| crystal | space group | system | method | remark | result |
|---|---|---|---|---|---|
| edgarbaileyite (Hg₆Si₂O₇) | - | N dopant on an O site (NO), lattice site 4i, frac. coords [0.19, 0, 0.88] | HSE06 | - | acceptor ionization energy (-/0) 0.85 eV; trap depth Ec − Et (-/0) 1.51 eV |
| Li₄WO₅ | P1̄ | H interstitial (Hᵢ) | DD-RSH-CAM | further charges may be stable | trap level Et − Ev (0/+) 4.92 eV; donor ionization energy (0/+) 1.72 eV; acceptor ionization energy (-/0) 6.62 eV; trap depth Ec − Et (-/0) 0.02 eV |
| Cs2GeCl6 | Fm-3m | interstitial H | r2SCAN+rVV10 with HSE06 band edges | - | trap level Et − Ev (0/+) 2.65 eV; donor ionization energy (0/+) 0.81 eV; acceptor ionization energy (-/0) 3.11 eV; trap depth Ec − Et (-/0) 0.35 eV |
| CaH2P2O7 | C2/c | H vacancy | r2SCAN with HSE06 band edges | further charges may be stable | acceptor ionization energy (-/0) 1.83 eV; trap depth Ec − Et (-/0) 5.87 eV |
| Ag₂InGaO₄ | P3̄m1 | Ga vacancy (VGa) | r2SCAN with HSE06 band edges | further charges may be stable | trap level Et − Ev (-/+) 0.48 eV; trap depth Ec − Et (-/+) 1.27 eV; trap level Et − Ev (3-/2-) 1.28 eV; trap depth Ec − Et (3-/2-) 0.47 eV |
| CaCu₂S₂ | P3̄m1 | F dopant on a S site (FS) | HSE06 | - | trap level Et − Ev (-/+) 1.74 eV; trap depth Ec − Et (-/+) 0.68 eV |
| Al₇BN₈ | Cm | Be dopant on a B site (BeB) | DD-RSH-CAM | further charges may be stable | acceptor ionization energy (-/0) 1.54 eV; trap depth Ec − Et (-/0) 4.43 eV |
| C₁₂H₁₆CaK₂N₁₂O₁₆ | C2/m | S dopant on a N site (SN), Wyckoff position 4g (0, 0.15, 0) | DD-RSH-CAM | - | trap level Et − Ev (-/+) 5.55 eV; trap depth Ec − Et (-/+) 3.23 eV |
| Y₃ONS₂ | C2/m | Y vacancy (VY), lattice site 4i, frac. coords [0.2, 0, 0.67] | DD-RSH-CAM | - | trap level Et − Ev (2+/3+) 0.86 eV; trap depth Ec − Et (2+/3+) 2.95 eV; trap level Et − Ev (+/2+) 1.18 eV; trap depth Ec − Et (+/2+) 2.62 eV; trap level Et − Ev (0/+) 1.79 eV; donor ionization energy (0/+) 2.02 eV |
| ZnGa₂O₄ spinel | - | Zn vacancy (VZn) | r2SCAN with HSE06 band edges | - | trap level Et − Ev (2-/-) 1.95 eV; trap depth Ec − Et (2-/-) 2.45 eV |
| Sr6SeS5 | C2/m | F on S's site, site 4h at 0 0.17 0.5 | r2SCAN+rVV10 with HSE06 band edges | - | trap level Et − Ev (0/+) 3.24 eV; donor ionization energy (0/+) 0.12 eV |
| Y₄Si₂O₇S₃ | I4₁/amd | P dopant on a Si site (PSi) | r2SCAN with HSE06 band edges | - | trap level Et − Ev (-/+) 2.83 eV; trap depth Ec − Et (-/+) 0.70 eV |
| δ-GeS2 | I41/acd | S on Ge's site | r2SCAN+rVV10 with HSE06 band edges | - | trap level Et − Ev (+/2+) 0.33 eV; trap depth Ec − Et (+/2+) 3.02 eV; trap level Et − Ev (0/+) 1.01 eV; donor ionization energy (0/+) 2.35 eV; acceptor ionization energy (-/0) 1.93 eV; trap depth Ec − Et (-/0) 1.43 eV |
| zinc-blende AlP | - | P vacancy (VP) | HSE06 | further charges may be stable | trap level Et − Ev (+/3+) 0.49 eV; trap depth Ec − Et (+/3+) 1.80 eV; trap level Et − Ev (-/+) 1.83 eV; trap depth Ec − Et (-/+) 0.46 eV |
| zinc-blende GaAs | F4̄3m | complex formed by a Mg dopant on a Ga site and As on the Ga site (MgGa–AsGa) | r2SCAN | - | trap level Et − Ev (0/+) 0.45 eV; acceptor ionization energy (-/0) 0.84 eV |
| YWN₃ | P2₁/m | W on the N site (WN), 2e site (0.07, 0.25, 0.65) | r2SCAN with HSE06 band edges | further charges may be stable | trap level Et − Ev (+/2+) 1.79 eV; trap depth Ec − Et (+/2+) 0.60 eV; trap level Et − Ev (0/+) 2.36 eV; donor ionization energy (0/+) 0.02 eV |